DFT results

compound  space group  method  remark  result
NiCoFe2  Pmmm, #47  GGA-PBEsol  -  unit cell volume 43.18 Å³; number of atoms in the cell 4
Sn2CuAu2Ni  Immm, #71  rev-vdW-DF2  -  cell volume V (12 atoms) 213.9 Å³
tungstenite (tungsten disulfide)  P63/mmc, #194  vdW-DF-C09  -  unit cell volume 104.5 Å³; number of atoms in the cell 6
Al4Ga2P3Sb3  P-4m2, #115  GGA-PBEsol  -  unit cell volume 292.1 Å³; number of formula units Z 1
BaMg3C4N8  R-3m  PET-OMAD-S (machine-learned potential)  -  conventional cell volume (hexagonal axes, 48 atoms) 616.1 Å³; volume per atom 12.84 Å³
Sb2SSeTe  R3m, #160  optB88-vdW  -  unit cell volume (hexagonal axes) 441.1 Å³; number of formula units Z 3
AlYSc2N4  P3m1, #156  SevenNet-0 (machine-learned potential)  -  volume of the unit cell (8 atoms) 113.5 Å³; volume per atom 14.18 Å³
V3Al  Pm-3n  PET-OMat-S (machine-learned potential)  -  cell volume 111.1 Å³; number of atoms in the cell 8
ScGaO3  R-3c, #167  GGA-PBEsol  -  cell volume (hexagonal axes, Z = 6) 345.8 Å³; volume per atom 11.53 Å³
Ta2Nb4Mo  P-1  r²SCAN  -  cell volume 123.4 Å³; number of atoms in the cell 7
Al3NiTi2  P63/mmc, #194  HISS  doubtful  cell volume 176.3 Å³; number of atoms in the cell 12
In2CaSb  P4/mmm, #123  SevenNet-l3i5 (machine-learned potential)  -  unit cell volume 111.8 Å³; number of formula units Z 1
RhLuO3 perovskite  -  r²SCAN  -  cell volume (20 atoms) 221.2 Å³
ScPb2BiO6  Amm2  GGA-PBE  -  volume of the unit cell (Z = 2) 303.5 Å³
C5H5Br2N  Pca21, #29  optB86b-vdW  -  volume of the unit cell 672.2 Å³; number of formula units Z 4
ScAlO3 (scandium aluminate)  R32, #155  rigid-ion Morse (force field)  -  cell volume (hexagonal axes) 303.0 Å³; number of formula units Z 6
Al6Cu3Co  P3m1, #156  r²SCAN  -  unit cell volume (Z = 1) 141.8 Å³; volume per atom 14.18 Å³
GaV2  P4/nmm, #129  r²SCAN  -  volume of the unit cell (Z = 2) 86.82 Å³
BaAl2  Fd-3m  GGA-PBE  -  unit cell volume 615.6 Å³; number of formula units Z 8; volume per atom 25.65 Å³
antiperovskite InLu3N  -  r²SCAN  -  cell volume V (Z = 1) 101.8 Å³
Al3Ga3Sb2PAs3  Cm, #8  PET-OMat-S (machine-learned potential)  -  unit-cell volume 601.5 Å³; number of atoms in the cell 24; volume per atom 25.06 Å³
LuAcSe2  R-3m  r2SCAN+rVV10  -  cell volume V (hexagonal axes, Z = 3) 315.6 Å³
C40 TaSi2  P6222  r²SCAN  -  unit cell volume 129.6 Å³; number of formula units Z 3
Cs2MnF6  Fm-3m  GGA-PBEsol  -  cell volume V 697.2 Å³; number of formula units Z 4; volume per atom 19.37 Å³
InMoTaC  P-6m2, #187  PET-MAD-S 1.6 (machine-learned potential)  -  unit cell volume (8 atoms) 121.5 Å³
C24H42As2Br2Pd  P-1  r2SCAN+rVV10  -  conventional cell volume (Z = 1) 667.4 Å³
PtTe2 (platinum ditelluride)  C2/m, #12  PBE+D3(BJ)  -  volume of the conventional unit cell (Z = 2) 144.6 Å³; volume per atom 24.10 Å³
PdCo2Fe2Ni2  Pm, #6  GGA-PBEsol  -  unit cell volume 159.2 Å³; number of formula units Z 2; volume per atom 11.37 Å³
hcp Ru  P63/mmc  PET-OMAD-S (machine-learned potential)  -  volume of the unit cell 26.62 Å³; number of atoms in the cell 2
Ge5S2Se2Te  R3m, #160  GGA-PBEsol  -  unit-cell volume (hexagonal axes) 649.3 Å³; number of formula units Z 3
Ba2SrTi3O9  Cmmm  MACE-MPA-0 (machine-learned potential)  -  cell volume V (Z = 2) 384.7 Å³
VHf3N4  C2/m, #12  MACE-MPA-0 (machine-learned potential)  -  volume of the unit cell (16 atoms) 175.5 Å³